Calculated properties

Compound & Space group & Method & Result \\
\hline
triplite lithium copper fluorosulfate & - & r2SCAN & first-neighbor distance r(S–O) 1.45 angstrom; first-neighbor distance r(Cu–F) 1.89 angstrom; first-neighbor distance r(Li–F) 1.89 angstrom \\
WC-type vanadium nitride & - & r2SCAN & first-neighbor distance r(V–N) 2.05 angstrom \\
Li2MnGeCl6 & R3 & r²SCAN+U & first-neighbor distance r(Li–Cl) 2.49 angstrom; first-neighbor distance r(Mn–Cl) 2.52 angstrom; first-neighbor distance r(Ge–Cl) 2.64 angstrom \\
Ti4MoCu3 & P4/mmm, No. 123 & r2SCAN & first-neighbor distance r(Ti–Cu) 2.66 angstrom; first-neighbor distance r(Ti–Mo) 2.67 angstrom \\
PrPdIn & P-62m, No. 189 & r2SCAN & first-neighbor distance r(Pd–In) 2.80 angstrom; first-neighbor distance r(Pr–Pd) 3.10 angstrom \\
Ta6PdAu & Pm-3 & r2SCAN & shortest Ta–Ta distance 2.58 angstrom; first-neighbor distance r(Ta–Au) 2.90 angstrom; first-neighbor distance r(Ta–Pd) 2.90 angstrom \\
ordered Ta0.5Nb2.5W2 & P4/mmm, No. 123 & r2SCAN & first-neighbor distance r(Nb–W) 2.78 angstrom; first-neighbor distance r(Ta–Nb) 2.86 angstrom \\
CsLiCu2Cl4 & I222, No. 23 & r²SCAN+rVV10 & first-neighbor distance r(Cu–Cl) 2.13 angstrom; first-neighbor distance r(Li–Cl) 2.37 angstrom; first-neighbor distance r(Cs–Cl) 3.46 angstrom \\
Ca2Zn3Ga5 & P-4m2 & r2SCAN & first-neighbor distance r(Zn–Ga) 2.45 angstrom; shortest Zn–Zn distance 2.55 angstrom; shortest Ga–Ga distance 2.61 angstrom; first-neighbor distance r(Ca–Zn) 3.17 angstrom \\
Pu(HF2)F2 & Cmcm, No. 63 & r²SCAN+U & first-neighbor distance r(H–F) 1.10 angstrom; first-neighbor distance r(Pu–F) 2.30 angstrom \\
Ni8Ga2Si & C2/m, No. 12 & r2SCAN & first-neighbor distance r(Ni–Si) 2.35 angstrom; first-neighbor distance r(Ni–Ga) 2.38 angstrom; shortest Ni–Ni distance 2.41 angstrom \\
YAgF4 & I41/amd, No. 141 & r2SCAN & first-neighbor distance r(Y–F) 2.30 angstrom; first-neighbor distance r(Ag–F) 2.51 angstrom \\
Zr2Ni2Zn3 & C2/m & r2SCAN & first-neighbor distance r(Ni–Zn) 2.46 angstrom; first-neighbor distance r(Zr–Ni) 2.63 angstrom \\
YAu4Si2 & Cmmm, No. 65 & r2SCAN & shortest Si–Si distance 2.32 angstrom; first-neighbor distance r(Au–Si) 2.47 angstrom; first-neighbor distance r(Y–Au) 3.19 angstrom \\
K6PuBr8 & R-3, No. 148 & r²SCAN+rVV10 & first-neighbor distance r(Pu–Br) 3.00 angstrom; first-neighbor distance r(K–Br) 3.26 angstrom \\
Cu9Ga2Al & P4/mmm, No. 123 & r2SCAN & first-neighbor distance r(Cu–Al) 2.57 angstrom; shortest Cu–Cu distance 2.57 angstrom; first-neighbor distance r(Cu–Ga) 2.58 angstrom \\